First-principles data

Formula	Space group	Functional	Photon energy at which the direct absorption coefficient reaches 1 μm⁻¹ [eV]	Calculated excess of the optical onset over the energy gap [eV]	Photon energy at which the direct absorption coefficient reaches 10 μm⁻¹ [eV]	Direct optical absorption coefficient α at λ = 589 nm [per μm]	Ideal solar cell efficiency for a 0.5 μm thick absorber with direct absorption only [%]
C16H48Si8	P-1	r²SCAN+rVV10 shifted to the HSE06 gap	4.97	0.54	5.22	0.00	0.0
B-type AlP3O9	P21/c	r²SCAN shifted to the HSE06 gap	8.90	0.97	9.72	0.00	0.0
trigonal Rb2Sn2Ge2O7	P-3m1	r²SCAN shifted to the HSE06 gap	4.10	0.61	4.16	0.00	0.0
triclinic C18H22Br4Hg2S2	P-1	r²SCAN+rVV10 shifted to the HSE06 gap	3.93	0.02	4.21	0.00	0.1
monoclinic BiZnO2Cl	P21/m	r²SCAN shifted to the HSE06 gap + SOC	4.70	0.40	4.79	0.00	0.0
rhombohedral Cs2TlAl3F12	R-3m	r²SCAN shifted to the HSE06 gap + SOC	6.42	0.08	6.42	0.00	0.0
monoclinic AlCrCl6	C2	r²SCAN+U+rVV10 shifted to the HSE06 gap	4.11	0.13	4.25	0.00	0.0
triclinic C14H18N12NiO8	P-1	r²SCAN+rVV10 shifted to the HSE06 gap	4.01	0.33	5.13	0.00	0.2
monoclinic YMnO3	P21/c	r²SCAN+U shifted to the HSE06 gap	3.20	0.06	3.41	0.00	2.7
monoclinic ordered SrSe0.75S0.25	P2/c	r²SCAN+rVV10 shifted to the HSE06 gap	3.68	0.56	3.83	0.00	0.6
C7H5Br2O2Re	P21/m	r²SCAN+rVV10 shifted to the HSE06 gap	2.93	0.34	3.49	0.00	4.6
CCl4 phase III	-	r²SCAN+rVV10 shifted to the HSE06 gap	6.01	0.13	6.97	0.00	0.0